crystal; method; remark; ρ (Kubo-Greenwood, 300 K) [μΩ cm]
amorphous W67B33; r2SCAN meta-GGA; a learned potential made the glass; 160
a-W0.68Y0.2Al0.12; r2SCAN meta-GGA; "a learned potential made the glass; the alloy has partly unmixed"; 179